Calculations on CoSbF5 in C2/c with r2SCAN+U yield a size of the spin moment per cobalt atom with spin-orbit interaction included of 2.61 μ_B.
Calculations on V$_{2}$RhAu in P4/mmm with r2SCAN yield a size of the spin moment per vanadium atom with spin-orbit interaction included of 1.30 μ_B.
With r2SCAN+rVV10, we obtain for Cs2 La2 S6 U1 in #12 a size of the spin moment per uranium atom with spin-orbit interaction included of 1.77 μ_B.
Calculations on TlPb$_{2}$NpCl$_{8}$ in Pmmm with r2SCAN+rVV10 yield a size of the spin moment per neptunium atom with spin-orbit interaction included of 3.61 μ_B and a net spin magnetic moment including spin–orbit interaction of 3.88 μB per formula unit.
Calculations on TlNiInCl$_{6}$ in P312 with r2SCAN+U+rVV10 yield a size of the spin moment per nickel atom with spin-orbit interaction included of 1.68 μ_B.
With r2SCAN+U, we obtain for InUBr$_{5}$ in C2/c a size of the spin moment per uranium atom with spin-orbit interaction included of 1.82 μ_B.
Calculations on Rb2Pa2S5 in Cmce with r2SCAN+rVV10 yield a size of the spin moment per protactinium atom with spin-orbit interaction included of 0.71 μ_B and a net spin magnetic moment including spin–orbit interaction of 1.85 μB per formula unit.
With r2SCAN+rVV10, we obtain for Li3Sr2USe6 in C2/m a size of the spin moment per uranium atom with spin-orbit interaction included of 1.23 μ_B.
Calculations on Tl2Pu2Br7 in Cmmm with r2SCAN+U yield a size of the spin moment per plutonium atom with spin-orbit interaction included of 5.10 μ_B and a net spin magnetic moment including spin–orbit interaction of 10.73 μB per formula unit.
With r2SCAN+U+rVV10, we obtain for KTlMn$_{2}$Br$_{6}$ in C2/c a size of the spin moment per manganese atom with spin-orbit interaction included of 4.40 μ_B.
With r2SCAN, we obtain for HgMnGa$_{4}$S$_{8}$ in P-4 a size of the spin moment per manganese atom with spin-orbit interaction included of 4.23 μ_B.
Calculations on LiCr$_{2}$TaO$_{6}$ in R3 with r2SCAN+U yield a size of the spin moment per chromium atom with spin-orbit interaction included of 2.40 μ_B.
Calculations on Ti$_{2}$VSbN in Cmcm with r2SCAN yield a size of the spin moment per vanadium atom with spin-orbit interaction included of 1.15 μ_B.
With r2SCAN, we obtain for Ti6PdBi in Pm-3 a size of the spin moment per titanium atom with spin-orbit interaction included of 0.30 μ_B.
With r2SCAN, we obtain for Pb$_{2}$MnPaS$_{5}$ in Cmc2$_{1}$ a size of the spin moment per manganese atom with spin-orbit interaction included of 4.08 μ_B, a size of the spin moment per protactinium atom with spin-orbit interaction included of 0.69 μ_B and a net spin magnetic moment including spin–orbit interaction of 0.85 μB per formula unit.
With r2SCAN, we obtain for MnThSe$_{3}$ in Cmcm a size of the spin moment per manganese atom with spin-orbit interaction included of 4.32 μ_B.
With r2SCAN+U+rVV10, we obtain for CoHfBr6 in P-31c a size of the spin moment per cobalt atom with spin-orbit interaction included of 2.67 μ_B.
Calculations on SrBi$_{2}$PuO$_{8}$ in Cmmm with r2SCAN yield a size of the spin moment per plutonium atom with spin-orbit interaction included of 1.16 μ_B.
With r2SCAN+rVV10, we obtain for TlAc2US6 in R3 a size of the spin moment per uranium atom with spin-orbit interaction included of 1.10 μ_B.
With r2SCAN+U, we obtain for SrFeIrO$_{5}$ in P-1 a size of the spin moment per iron atom with spin-orbit interaction included of 3.65 μ_B and a size of the spin moment per iridium atom with spin-orbit interaction included of 0.61 μ_B.
With r2SCAN, we obtain for Ta6W5Cr in Immm a size of the spin moment per chromium atom with spin-orbit interaction included of 2.30 μ_B.
Calculations on Rb$_{3}$Pa$_{2}$PuO$_{9}$ in P-3m1 with r2SCAN yield a size of the spin moment per plutonium atom with spin-orbit interaction included of 2.67 μ_B and a net spin magnetic moment including spin–orbit interaction of 2.85 μB per formula unit.
Calculations on MnSbTe in P2$_{1}$/c with r2SCAN+rVV10 yield a size of the spin moment per manganese atom with spin-orbit interaction included of 4.07 μ_B and a net spin magnetic moment including spin–orbit interaction of 4.00 μB per formula unit.
Calculations on Fr$_{2}$NaAmBr$_{6}$ in Fm-3m with r2SCAN+rVV10 yield a size of the spin moment per americium atom with spin-orbit interaction included of 5.63 μ_B and a net spin magnetic moment including spin–orbit interaction of 5.84 μB per formula unit.
Calculations on VCrIr2 in P4/mmm with r2SCAN yield a size of the spin moment per chromium atom with spin-orbit interaction included of 2.54 μ_B.
Calculations on Co$_{3}$Sn$_{2}$ in R-3m with r2SCAN yield a size of the spin moment per cobalt atom with spin-orbit interaction included of 1.58 μ_B and a net spin magnetic moment including spin–orbit interaction of 4.48 μB per formula unit.
With r2SCAN+rVV10, we obtain for LiCeTe$_{2}$ in R-3m a size of the spin moment per cerium atom with spin-orbit interaction included of 1.03 μ_B.
Calculations on HfCoPdZn in F-43m with r2SCAN yield a size of the spin moment per cobalt atom with spin-orbit interaction included of 1.51 μ_B.
With r2SCAN+rVV10, we obtain for Rb$_{3}$CeSb$_{2}$Te$_{6}$ in C2/m a size of the spin moment per cerium atom with spin-orbit interaction included of 1.01 μ_B and a net spin magnetic moment including spin–orbit interaction of 0.99 μB per formula unit.
Calculations on Hf$_{2}$FePd in P4/mmm with r2SCAN yield a size of the spin moment per iron atom with spin-orbit interaction included of 1.81 μ_B.
With r2SCAN, we obtain for Sc$_{4}$Bi$_{2}$N in I4/mmm a size of the spin moment per scandium atom with spin-orbit interaction included of 0.21 μ_B and a net spin magnetic moment including spin–orbit interaction of 1.71 μB per formula unit.
With r2SCAN, we obtain for Bi$_{2}$MgRhO$_{6}$ in P2$_{1}$/c a size of the spin moment per rhodium atom with spin-orbit interaction included of 0.36 μ_B and a net spin magnetic moment including spin–orbit interaction of 0.96 μB per formula unit.